DFT results

PBEsol run on orthorhombic TiGe2 in Immm, orthorhombic finished: conventional cell volume (6 atoms) = 94.11 Å³
r2SCAN+SOC run on Ag2GeSn in P4/mmm finished: unit-cell volume = 79.04 Å³, number of atoms in the cell = 4
LDA run on rhombohedral Zr2AlB6 in R-3m, rhombohedral finished: conventional cell volume (hexagonal axes, 27 atoms) = 255.0 Å³
r2SCANh run on tetragonal Ra2TiPoO6 in I4mm, tetragonal finished: cell volume V = 310.8 Å³, number of formula units Z = 2, volume per atom = 15.54 Å³
PBEsol run on cubic LuThRh6 in Fm-3m, cubic finished: unit cell volume = 515.5 Å³, number of formula units Z = 4
r2SCAN+U run on monoclinic FeSn(PO4)2 in P21/m, monoclinic finished: unit-cell volume (Z = 2) = 290.2 Å³
PET-MAD-S 1.6 (machine-learned potential) run on β-LiAsSe2 finished: unit-cell volume (16 atoms) = 364.1 Å³
BEEF-vdW run on cubic YNbO4 in F-43m, cubic finished: unit-cell volume (Z = 4) = 784.2 Å³